Computed values

crystal & symmetry & case & method & remark & result & expt. \\
\hline
baddeleyite-type HfO2 & - & S–Al defect pair (S_O–Al_Hf) & r2SCAN meta-GGA & the host may rearrange around Al_Hf–S_O(+5); Al_Hf–S_O(+5) may not be converged; a level of Al_Hf–S_O may be missing & metastable charge-state transition level (+4/+5) referenced to the VBM 0.55 eV & - \\
AgCd2GaSe4 & Pm & conduction-band electrons & r2SCAN + SOC & The undoped crystal's own electrons and holes change the coefficient by 10 μV/K or more up to 10²⁰ per cm³ at 300 K, up to 10²⁰ at 600 K and up to 10²⁰ at 900 K, and the second set's often at heavier doping and lower temperature too. Those values, of which some even have their sign reversed, hang on the gap, and on giving electrons and holes the same relaxation time. r2SCAN usually makes a gap too narrow. HSE06 gives these bands a gap of 0.02 eV & (PF/τ)_max (300 K) 4.6 ×10¹⁰ W/(m K² s); (PF/τ)_max (600 K) 7.1 ×10¹⁰ W/(m K² s); (PF/τ)_max (900 K) 12 ×10¹⁰ W/(m K² s) & - \\
ScCuSe2 & C2/m & - & DFT-LDA & doubtful: it includes the strain energy of another functional's geometry & heat of formation -1.12 eV atom⁻¹ & - \\
LiTlPbCl4 & P21/m & - & r2SCAN+rVV10 & - & energy above the convex hull 51 meV atom⁻¹; cohesive energy (E_coh) 3.30 eV atom⁻¹; calculated density 5.07 g/cc; formation enthalpy with spin-orbit coupling -1.467 eV atom⁻¹ & - \\
Sc6Bi5Sb & C2/m & - & r2SCAN+rVV10 & - & ħω_p 2.56 eV; rms band velocity at the Fermi level 6.63 ×10⁵ m/s; ρλ 50.9 ×10⁻¹⁶ Ω m²; ω_p,min 2.52 eV; largest principal value of ω_p 2.60 eV; resistivity × MFP along the best axis 49.4 ×10⁻¹⁶ Ω m² & - \\
CdAl2 & Fm-3m & - & SOGGA & - & K_0 64 GPa & - \\
K11Pt4(HSO3)4(SO3)4Br2Cl7 & P1 & - & r2SCAN meta-GGA & - & calculated density 3.28 g/cc; ΔE vs. competing phases 78 meV atom⁻¹; cohesive energy (E_coh) 3.92 eV atom⁻¹ & - \\
ScZr2Ni2 & C2/m & - & r2SCAN meta-GGA & - & imaginary part of the dielectric constant due to interband transitions at 0.5 eV 82; imaginary part of the dielectric constant due to interband transitions at 0.75 eV 54; imaginary part of the dielectric constant due to interband transitions at 1 eV 41; imaginary part of the dielectric constant due to interband transitions at 1.25 eV 28; imaginary part of the dielectric constant due to interband transitions at 1.5 eV 25; imaginary part of the dielectric constant due to interband transitions at 2 eV 19 & - \\
Pd2B contact on Si(111) & - & - & r2SCAN meta-GGA & - & interfacial energy 0.12 J/m^2 & - \\
MnNi6Rh & P4/mmm & - & r2SCAN meta-GGA & - & reflectance at a wavelength of 450 nm 63 %; reflectance at a wavelength of 550 nm 65 %; reflectance at a wavelength of 633 nm 65 %; reflectance at a wavelength of 650 nm 66 % & - \\
NaCl-type LiI & - & - & rev-vdW-DF2 & - & G (polycrystalline average) 14.6 GPa; isotropic modulus of elasticity E 35.8 GPa; isotropic Poisson's ratio 0.225; elastic constant C11 39.7 GPa; elastic constant C12 12.8 GPa; elastic constant C13 12.8 GPa & shear modulus 10.89 GPa (NaCl structure, polycrystal, 298 K, Voigt-Reuss-Hill average of single-crystal constants, from single-crystal elastic constants), Young's modulus 27.45 GPa (NaCl structure, polycrystal, 298 K, Voigt-Reuss-Hill average of single-crystal constants, from single-crystal elastic constants), Poisson's ratio 0.262 (NaCl structure, polycrystal, 298 K, Voigt-Reuss-Hill average of single-crystal constants, from single-crystal elastic constants), C11 28.5 GPa (single crystal, 298 K), C12 14 GPa (NaCl type, 298 K, adiabatic) \\
Ba2Si3O8 & C2/m & - & HSE06 hybrid DFT & - & computed electronic band gap 5.11 eV & - \\
BaCu5Si3 & Cmcm & (021) surface plane & r2SCAN meta-GGA & perhaps lowered by a distortion & E_surf 1.07 J/m^2 & - \\
YPd2Ge & Pnma & (010) surface plane, top layer a half layer of Pd, then Pd & r2SCAN meta-GGA & - & electron work function 4.16 eV & - \\
Li4MgC18As & P-6m2 & - & a learned potential, on a structure that the potential relaxed and DFT didn't & - & volume of the MLFF-optimized structure without DFT optimization 9.81 A^3/atom; MLFF formation energy E_form of the MLFF-optimised structure without DFT re-optimisation -0.096 eV atom⁻¹; energy relative to competing phases from a machine-learning potential, on a geometry optimized with the potential but not with DFT 54 meV atom⁻¹ & - \\
RuTi4Al5 & P4/mmm & - & r2SCAN meta-GGA & - & computed electronic band gap 0.00 eV & - \\
Ta3S5 & P1 & hole carriers & r2SCAN + SOC & The undoped crystal's own electrons and holes change the coefficient by 10 μV/K or more up to 10²⁰ per cm³ at 300 K, up to 10²⁰ at 600 K and up to 10²⁰ at 900 K, and the second set's often at heavier doping and lower temperature too. Those values hang on the overlap, and on giving electrons and holes the same relaxation time. r2SCAN can close a real gap. HSE06 gives these bands no gap & (PF/τ)_max (300 K) 4.0 ×10¹⁰ W/(m K² s); (PF/τ)_max (600 K) 12 ×10¹⁰ W/(m K² s); (PF/τ)_max (900 K) 19 ×10¹⁰ W/(m K² s) & - \\
TaCrGaC & P-3m1 & (11-20) surface plane, 4.5 Å thick film & r2SCAN meta-GGA & doubtful: the cell's symmetry or starting geometry may have kept it from a lower structure & maximum atom-resolved spin moment 1.795 μ_B & - \\
Mg3Pd2Au & P4/mmm & - & r2SCAN meta-GGA & - & abs. cross section per particle volume (small sphere in water, 400–700 nm) 25 μm²/μm³; abs. cross section per particle volume (small sphere in water, 700–1350 nm) 1.7 μm²/μm³ & - \\
FeSeS & Pbca & - & r2SCAN+rVV10 & - & heat of formation -0.40 eV atom⁻¹ & - \\
CuScS2 & P3m1 & - & HSE06 + SOC & - & intrinsic electrical conductivity in the a direction divided by the relaxation time at 900 K 0.00013 ×10¹⁸ per Ω m s; c-axis electrical conductivity per relaxation time σ/τ of the undoped material at 900 K 0.00012 ×10¹⁸ per Ω m s & - \\
W3Nb3Pt2 & Pmm2 & - & DFT-LDA & - & heat of formation -0.21 eV atom⁻¹ & - \\
Mg2NbIn4 & I4/mmm & - & r2SCAN meta-GGA & - & unscreened free-electron (Drude) plasma energy 4.75 eV; minimum Drude plasma frequency over polarization directions 4.20 eV; lowest volume plasmon energy E_p 12.47 eV; solar absorptivity of the opaque material 44 %; visible transmittance T_vis at a film thickness of 10 nm 21 %; spectral extent of optical hyperbolicity 0.00 eV & - \\
Ag3HgBr2F6 & C2/m & - & r2SCAN meta-GGA & - & conduction-band effective mass 1.00 m0 & - \\
Ca(OH)Cl & P63mc & O self-interstitial & r2SCAN with HSE06 band edges & further charges may be stable & number of unpaired electrons in the +1 charge state 1; number of unpaired electrons in the 0 charge state 0.00; number of unpaired electrons in the -1 charge state 1; number of unpaired electrons in the -2 charge state 0.00 & - \\
AgAuO2 & P21/c & - & r2SCAN meta-GGA & - & C11 115 GPa; C12 76.2 GPa; C13 64.6 GPa; C22 74.8 GPa; C23 66.4 GPa; C33 160 GPa & - \\
C16H16CdN6O8 & P-1 & - & r2SCAN and r2SCAN+rVV10 & - & clamped-ion dielectric permittivity ε(∞) 2.92; lattice contribution to the permittivity ε_latt 1.37; n 1.71; birefringence Δn 0.268; sub-gap reflectivity R 0.068; electronic dipole polarizability 39.9 Å³ per formula unit & - \\
HfV2S6 & P-31m & - & r2SCAN+D3(BJ) & - & lowest Γ-point phonon frequency excluding acoustic modes (imaginary reported as negative) -116.5 cm⁻¹ & - \\
HfPN3 & C2/c & hole carriers & r2SCAN + SOC & - & S at carrier concentration 1e+18 cm⁻³ and T = 600 K 661 uV/K; S at carrier concentration 1e+19 cm⁻³ and T = 600 K 463 uV/K; S at carrier concentration 1e+20 cm⁻³ and T = 600 K 270 uV/K; S at carrier concentration 1e+21 cm⁻³ and T = 600 K 114 uV/K & - \\
Au2AsPO8 & P-4 & - & r2SCAN meta-GGA & - & harmonic mean of the directional hole effective masses 2.765 m0 & - \\
Co3Pd8 & C2/m & - & r2SCAN meta-GGA & - & magnetization M 0.82 μB/atom & - \\
La5In3O & I4/mcm & - & r2SCAN meta-GGA & - & number of 5p electrons per indium atom in filled states 2.3; In 5p-band center vs. E_F (occupied states) -1.14 eV; number of 2p electrons per oxygen atom in filled states 4.6; O 2p-band center vs. E_F (occupied states) -5.20 eV & - \\